Compound & Space group & Method & Remark & Total magnetic moment [μB per formula unit] \\
\hline
Tl$_2$HgS$_2$ & Pbca, orthorhombic & r²SCAN & - & 0.00 \\
GeMn$_2$F$_6$ & P$\bar{3}$1m, trigonal & r²SCAN & another spin order may be lower & 10.00 \\
Ca$_2$CrNbN$_4$ & P2/m, monoclinic & r²SCAN & - & 0.00 \\
MnIO$_2$ & R$\bar{3}$m, rhombohedral & r2SCAN+U & - & 0.00 \\
BaPtTe & P6$_3$/mmc, hexagonal & r²SCAN & - & 0.00 \\
L11 NiCu & - & TPSS & doubtful & 0.15 \\
CrAg$_3$S$_4$ & P$\bar{4}$3m, cubic & PBEsol & another spin order may be lower & 1.05 \\
HfMoO$_5$ & C2/c, monoclinic & PBE & - & 0.00 \\
NaCdBi & Pnma, orthorhombic & r2SCAN+rVV10 & - & 0.00 \\
FeZrO$_4$ & I4/mcm, tetragonal & r2SCAN+U & - & 0.00 \\
BeTe & F$\bar{4}$3m, cubic & r2SCAN+rVV10 & - & 0.00 \\
GdFeGe$_2$ & Cmcm, orthorhombic & r²SCAN & doubtful: it relaxed to a cell whose proportions differ from the given one's by over 8%; another spin order may be lower & 9.15 \\